Co2NiAg [P4mm]; GAM (remark: another spin order may be lower); magnetic moment per formula unit: 4.12 μB
ScTl₂LiCl₆ [R3̄]; DFT (r2SCAN); magnetic moment: 0.00 μB/formula unit
Zn₂Au₂Cs [I4/mmm]; DFT (r2SCAN); total spin moment per formula unit: 0.00 μB
PuNa₂GeSe₄ [P2/m]; r2SCAN+rVV10; total magnetic moment: 0.00 μB/formula unit
Pt₂RhMn [P4/mmm]; r2SCAN+rVV10; total spin moment: 0.00 μB/formula unit
Ni2IrZn2 [C2/m]; DFT (r2SCAN) (remark: the magnetic order is undecided); magnetic moment per formula unit: 0.82 μB
MgLa₃Cl₃ [Pm3̄m]; r2SCAN+rVV10; total magnetic moment: 0.00 μB/formula unit
Nb₄B₃C₂ [Cmcm]; DFT-PBE; total spin moment: 0.00 μB/formula unit